Calculated properties

1. CsRbAlF6 (P3m1): r²SCAN conventional cell volume (9 atoms) 151.7 Å³
2. Y2H2FBr3 (P3m1): rev-vdW-DF2 volume of the unit cell 153.8 Å³, number of atoms in the cell 8
3. Hf2MoCu (P4/mmm): rev-vdW-DF2 unit cell volume 69.66 Å³, number of formula units Z 1
4. PbZrF8 (P422): r²SCAN cell volume 113.5 Å³, number of formula units Z 1, volume per atom 11.35 Å³
5. InAlPSb (Pm): rev-vdW-DF2 cell volume 220.3 Å³, number of atoms in the cell 8
6. GaCl (gallium(I) chloride) (C2/m): PET-OMAD-S+D3(BJ) (machine-learned potential) conventional cell volume (8 atoms) 202.4 Å³, volume per atom 25.31 Å³
7. TiNi2Rh (P4/mmm): r²SCAN unit cell volume (4 atoms) 49.32 Å³, volume per atom 12.33 Å³
8. YInN2 (R-3m): rev-vdW-DF2 cell volume V (hexagonal axes, Z = 6) 332.3 Å³